Simulation summary

- film of crystalline MoW on a-HfO2: r²SCAN (remark: a learned potential made the glass) separated-electrode WF 4.610 eV, W_sep (unrelaxed) 2.521 J m⁻²
- tetragonal Ca2ReO4 in I4/mmm: RPA@r²SCAN ΔEf -2.40 eV per atom